DFT results

| Formula | Space group | Case | Method | Result |
|---|---|---|---|---|
| trigonal Tb11CdAuGe8Si3O42 | P-3m1, no. 164 | element: Ge | r²SCAN, harmonic | ratio of the lowest phonon gap's upper edge to its lower (1 if there is no gap) by r2SCAN 1; zero-point energy by r2SCAN 72.1 meV per atom; vibrational entropy at 298 K by r2SCAN 1175 J/(mol K); mean frequency of Ge's vibrations by r2SCAN 274 cm⁻¹; mean force constant of Ge by r2SCAN 381 N/m; root-mean-square displacement of Ge along one axis at 0 K by r2SCAN 0.0319 Å |
| tetragonal NbMoRu | P4/nmm, no. 129 | - | DFT-r2SCAN | energy above hull 107 meV/atom; cohesive energy 6.23 eV/atom; states at Fermi level 0.65 per eV per atom; unenhanced Sommerfeld coefficient 4.59 mJ/(mol K²); density 10.1 g/cm³ |
| K2Mn(SeO3)2 | R-3m | - | r²SCAN+U | vibrational entropy (50 K) 30 J/(mol K); vibrational entropy (100 K) 97 J/(mol K); vibrational entropy (200 K) 209 J/(mol K); vibrational entropy (298 K) 292 J/(mol K); vibrational entropy (600 K) 461 J/(mol K); vibrational entropy (1000 K) 595 J/(mol K) |
| Cu4Au3Zn4 | Immm | - | DFT-r2SCAN | energy above hull 20 meV/atom; cohesive energy 3.02 eV/atom; states at Fermi level 0.25 per eV per atom; unenhanced Sommerfeld coefficient 6.5 mJ/(mol K²); density 12.03 g/cm³; formation energy with spin-orbit coupling -0.143 eV/atom |
| cubic Ba6PtIn2O | Fm-3m, no. 225 | - | DFT-r2SCAN | energy above hull 86 meV/atom; cohesive energy 3.50 eV/atom; states at Fermi level 0.52 per eV per atom; unenhanced Sommerfeld coefficient 12.3 mJ/(mol K²); density 5.45 g/cm³; formation energy with spin-orbit coupling -0.932 eV/atom |
| hexagonal vanadium diphosphide (VP2) | P6/mmm, no. 191 | - | PBEsol+DMFT | electronic heat capacity coefficient γ 9.474 mJ/(mol K²) |
| tetragonal CrIr | P4/mmm, no. 123 | - | PBEsol+DMFT | electronic heat capacity coefficient γ 5.802 mJ/(mol K²) |
| monoclinic AgPdF3 | P21/m, no. 11 | - | DFT-r2SCAN | vibrational entropy (50 K) 22.5 J/(mol K); vibrational entropy (100 K) 58.0 J/(mol K); vibrational entropy (200 K) 114.5 J/(mol K); vibrational entropy (298 K) 156.0 J/(mol K); vibrational entropy (600 K) 236.5 J/(mol K); vibrational entropy (1000 K) 299.0 J/(mol K) |